Computed values

According to r2SCAN, triclinic CdHg₅S₂Se₄ (P1) (+1% equibiaxial strain in (001)) has an energy relative to the unstrained cell of 1.233 meV/atom and a mean in-plane stress, positive in tension of 0.712 GPa.